{"compound": "Cmc21 Ge2ON2(110) on Cmcm Ta3N5(110)", "method": "r2SCAN+rVV10 with HSE06 band edges", "valence band offset Ev(film) − Ev(substrate) [eV]": -1.11, "conduction band offset Ec(film) − Ec(substrate) [eV]": 1.12}
{"compound": "Fdd2 PdF4(110) on P-3m1 AgScSe2(10-10)", "method": "r2SCAN+rVV10 with HSE06 band edges", "valence band offset Ev(film) − Ev(substrate) [eV]": -2.27, "conduction band offset Ec(film) − Ec(substrate) [eV]": -0.66}